Computed values

| Crystal | Symmetry | System | Theory | Remark | Result |
|---|---|---|---|---|---|
| hexagonal Mo3Hf3AsP2 | P-62m | - | DFT-r2SCAN | - | reflectance (450 nm) 48 %; reflectance (550 nm) 54 %; reflectance (633 nm) 52 %; reflectance (650 nm) 51 % |
| Pd substituting for Co at the sevenfold-coordinated CoSi2(001)/Si(001) interface | - | 1.69×10¹⁴ per cm² | DFT-r2SCAN | an idealized interface; this method failed its lab check | shift of the electron barrier (doped less clean) -0.05 eV |
| cubic AlIrMnTa | F-43m | +0.75% uniaxial strain along [111] | optPBE-vdW | - | volume 14.4 Å³/atom |
| Ca(SCN)2·4H2O | P3221 | - | r²SCAN+rVV10 | - | highest phonon frequency 3633 cm-1; highest longitudinal phonon frequency at gamma 3633 cm-1; mean phonon frequency 938 cm-1; Debye temperature of the mean phonon frequency 1800 K; widest phonon gap 1310 cm-1; zero point energy 174.5 meV/atom |
| rhombohedral ZrMgN2 | R-3m | -1% biaxial strain in the (0001) plane | GW (G₀W₀@r²SCAN) | - | calculated smallest direct gap 2.908 eV |
| hexagonal Co3TaB2 | P6/mmm | - | PET-OMat-S (machine-learned potential) | - | formation energy -0.42 eV/atom |
| monoclinic Ca6Ge2O | P2_1/c | - | DFT-HSE06 | - | calculated least direct gap 1.16 eV; calculated band gap with spin-orbit coupling 0.84 eV |
| CaCoP2O7 | P-1 | - | r²SCAN+U | - | energy above hull 5 meV/atom; density 3.60 g/cm³ |
| β-ThCl4(001)/cubic RbI(100) interface | - | - | r²SCAN+rVV10 | - | work of separation 0.259 J/m²; shortest distance across 3.19 Å; interface dipole 0.303 eV |
| monoclinic CdBiO2Cl | P2_1/m | on the r2SCAN+rVV10 structure | G₀W₀@r²SCAN | - | calculated band gap 4.66 eV |
| YZrRhIr | P4mm | - | DFT-r2SCAN | - | states at the Fermi level 0.71 per eV per atom |
| monoclinic Mn2CoBa3O9 | C2/m | - | r²SCAN+U | - | elastic constant (C46) 3.5 GPa |
| monoclinic Cd2Cs2BrCl5 | Cm | - | DFT-r2SCAN | - | lowest optical phonon at the zone centre (negative if imaginary) 37.01 cm⁻¹; mean electronic relative permittivity 3.112; long-wavelength refractive index (mean over directions) 1.764 |
| HfZr3V4C6N2 | Pm | - | PET-OMAD-S (machine-learned potential) | - | volume 10.4 Å³/atom |
| hexagonal CsAl3Se8O21 | P-62c | - | r²SCAN shifted to the HSE06 gap | - | onset of direct absorption at 1 per μm 5.12 eV; calculated onset above band gap 0.14 eV; onset of direct absorption at 10 per μm 5.24 eV; direct absorption at 589 nm 0.00 per μm; efficiency of an ideal solar cell 0.5 μm thick by direct absorption 0.0 % |
| Cs3Ca2CdCl9 | P-3m1 | - | r²SCAN+rVV10 | - | nearest neighbours (Cd–Cl) 2.61 Å; nearest neighbours (Ca–Cl) 2.68 Å; nearest neighbours (Cs–Cl) 3.74 Å |
| FeCo2Pd6 | C2/m | - | DFT-r2SCAN | - | elastic constant (C11) 257 GPa; elastic constant (C12) 122 GPa; elastic constant (C13) 130 GPa; elastic constant (C22) 235 GPa; elastic constant (C23) 168 GPa; elastic constant (C33) 258 GPa |
| monoclinic Al(OH)2Br·2H2O | C2/c | hole carriers | HSE06+SOC | The holes are so heavy that they may hop rather than move in bands, which the calculation assumes | highest power factor over relaxation time (300 K) 3.6 ×10¹⁰ W/(m K² s); highest power factor over relaxation time (600 K) 4.4 ×10¹⁰ W/(m K² s); highest power factor over relaxation time (900 K) 4.3 ×10¹⁰ W/(m K² s) |
| rhombohedral BiSb3Te6 | R3m | - | HSE06+SOC | - | undoped conductivity over relaxation time (300 K) 0.19 ×10¹⁸ per Ω m s; undoped conductivity over relaxation time (600 K) 1.6 ×10¹⁸ per Ω m s; undoped conductivity over relaxation time (900 K) 3.8 ×10¹⁸ per Ω m s |
| C4H4CuN4O6 | Pmna | - | r²SCAN+rVV10 | - | rms displacement along one axis at 298 K (Cu) 0.120 Å; rms displacement along one axis at 298 K (C) 0.136 Å; rms displacement along one axis at 298 K (O) 0.182 Å; rms displacement along one axis at 298 K (N) 0.137 Å; rms displacement along one axis at 298 K (H) 0.205 Å |
| monoclinic SrBi2O4(100)/rock-salt MgO(100) interface | - | - | r²SCAN+rVV10 | - | work of separation 0.341 J/m²; shortest distance across 2.75 Å; interface dipole -0.269 eV |
| tetragonal Bi3Pd12La | P4/mmm | - | DFT-r2SCAN | - | states at Fermi level with spin-orbit coupling 0.47 per eV per atom |
| tetragonal ZrLaSb | P4/nmm | - | r²SCAN+rVV10 | - | site moments (La) 0.22 μB; site moments (Zr) 0.03 μB |
| Sm3Mg2Al | P-3m1 | - | DFT-r2SCAN | - | volume 27.1 Å³/atom |
| tetragonal Al2AuCuTe4 | I-42m | - | DFT-HSE06 | - | calculated band gap 1.25 eV |
| triclinic C12H26Cl2N6O12Pd | P-1 | - | r²SCAN+rVV10 shifted to the HSE06 gap | - | refractive index at 589 nm (at 15° from c) 1.64; refractive index at 589 nm (at 28° from a) 1.65; refractive index at 589 nm (at 46° from b) 1.75 |
| La2FeSn2 | C2/m | - | DFT-HSE06 | - | calculated band gap 0.00 eV |
| trigonal Ge2Sb2Te5(0001) with a tetragonal Ti5Te4(110) overlayer | - | - | r²SCAN+rVV10 with HSE06 band edges | this method failed a lab check: a barrier's change between two metals on one substrate | electron barrier -0.14 eV; hole barrier 0.47 eV |
| trigonal NiGe4 | P3_121 | +2% biaxial strain in the (0001) plane | MS0 | - | density of states within about 0.4 eV of the Fermi level 0.378 states/eV per atom |
| monoclinic SnPdSc2 | P2_1/m | - | DFT-r2SCAN | - | nearest neighbours (Sc–Pd) 2.80 Å; nearest neighbours (Pd–Sn) 2.85 Å |
| rhombohedral Y4CaSrS8 | R3m | at 600 K | r²SCAN+rVV10 | - | cubic forces at classical thermal displacements percent of harmonic 28; four phonon percent of heat carrying phonons scattering 12; tunnelling percent of conductivity 13 |
| orthorhombic GaCuTeSe | I2_12_12_1 | at 300 K | r²SCAN+rVV10 | - | cubic forces at classical thermal displacements percent of harmonic 21; four phonon percent of heat carrying phonons scattering 14; tunnelling percent of conductivity 1 |